Simulation summary

[r²SCAN+rVV10 with HSE06 band edges] Au(111) bonded to rutile-structured GeO2(100): electron barrier = -0.0342 eV
[r²SCAN+rVV10 with HSE06 band edges] AgMg(110) bonded to YF3(010): electron barrier = 2.87 eV
[r²SCAN with HSE06 band edges] Zr/CdS(0001) Schottky contact (remark: this method failed a lab check: a barrier's change between two contacts on one III–V crystal; this method failed a lab check: a barrier's change between two nitrides or other such compounds on Si or Ge): electron barrier = -0.503 eV, hole barrier = 2.67 eV
[r²SCAN+rVV10 with HSE06 band edges] cubic TiN(100) deposited on tetragonal MgSiAs2(001) (remark: this method failed a lab check: a barrier's change between two metals on one substrate): electron barrier = 1.31 eV, hole barrier = 0.451 eV
[DFT-HSE06] O_i at the Er3Si5(11-21)/Si(001) interface, 1.69×10¹⁴ atoms/cm² (remark: an idealized interface; the same calculation in r2SCAN failed its lab check): electron barrier = 0.46 eV, hole barrier = 0.69 eV
[r²SCAN+rVV10 with HSE06 band edges] orthorhombic CoB(110) deposited on cubic MgAl2O4(110) (remark: this method failed a lab check: a barrier's change between two metals on one substrate): electron barrier = 3.49 eV, hole barrier = 3.78 eV
[r²SCAN with HSE06 band edges] RhSi on GaP(001) (remark: this method failed a lab check: a barrier's change between two contacts on one III–V crystal; this method failed a lab check: a barrier's change between two nitrides or other such compounds on Si or Ge): electron barrier = 1.32 eV, hole barrier = 0.917 eV
[r²SCAN+rVV10 with HSE06 band edges] cubic Mo3Ge(110) deposited on monoclinic ZrS3(001) (remark: this method failed a lab check: a barrier's change between two metals on one substrate): electron barrier = 0.169 eV, hole barrier = 1.80 eV
[r²SCAN+rVV10 with HSE06 band edges] Fm-3m Ir(110) on F-43m GaP(110) (remark: this method failed a lab check: a barrier's change between two metals on one substrate): electron barrier = 1.11 eV, hole barrier = 1.11 eV
[r²SCAN with HSE06 band edges] Rh/GaP(110) Schottky contact (remark: this method failed a lab check: a barrier's change between two contacts on one III–V crystal; this method failed a lab check: a barrier's change between two nitrides or other such compounds on Si or Ge): electron barrier = 1.35 eV, hole barrier = 0.884 eV
[r²SCAN with HSE06 band edges] TiAl/BP(001) Schottky contact (remark: this method failed a lab check: a barrier's change between two contacts on one III–V crystal; this method failed a lab check: a barrier's change between two nitrides or other such compounds on Si or Ge): electron barrier = 0.912 eV, hole barrier = 1.04 eV
[r²SCAN with HSE06 band edges] MoB on N-terminated diamond(001) (remark: this method failed its lab check): electron barrier = 3.04 eV, hole barrier = 2.26 eV